Simulation summary

## V(SO4)F3 [Pbcn]
r²SCAN+rVV10 results
E above hull: 106 meV atom⁻¹
E_coh per atom: 4.50 eV atom⁻¹
D_calc: 2.64 g cm⁻³

## Lu(SeO3)F [P21/c]
r2SCAN results
E above hull: 6 meV atom⁻¹
E_coh per atom: 5.25 eV atom⁻¹
D_calc: 6.85 g cm⁻³

## Cs3Ag2Br2Cl3 [I4/mmm]
r²SCAN+rVV10 results
E above hull: 39 meV atom⁻¹
E_coh per atom: 3.10 eV atom⁻¹
D_calc: 4.06 g cm⁻³

## KTl2InF6 [I4/m]
r2SCAN results
E above hull: 0.0 meV atom⁻¹
E_coh per atom: 3.80 eV atom⁻¹
D_calc: 6.09 g cm⁻³
formation energy E_f calculated with spin–orbit coupling (SOC): -2.494 eV atom⁻¹

## Fr2OsBrClF4 [Fmm2]
r2SCAN results
E above hull: 19 meV atom⁻¹
D_calc: 6.01 g cm⁻³
formation energy E_f calculated with spin–orbit coupling (SOC): -2.097 eV atom⁻¹

## Sc3Cu3Bi4 [I-43d]
r2SCAN results
E above hull: 132 meV atom⁻¹
E_coh per atom: 3.67 eV atom⁻¹
D_calc: 8.93 g cm⁻³
formation energy E_f calculated with spin–orbit coupling (SOC): -0.336 eV atom⁻¹